Calculated properties

[QSGW with the vertex] GaBP2 in I-42d: E_g (QSGW with vertex corrections) = 1.90 eV, smallest direct gap in vertex-corrected quasiparticle self-consistent GW = 2.01 eV
[QSGW with the vertex] kyawthuite (BiSbO4): E_g (QSGW with vertex corrections) = 5.22 eV, smallest direct gap in vertex-corrected quasiparticle self-consistent GW = 5.35 eV